Computed values

| compound | functional | unit cell volume [Å³] | number of formula units Z |
|---|---|---|---|
| low-cristobalite AlPO4 | SevenNet-0 (machine-learned potential) | 379.7 | 4 |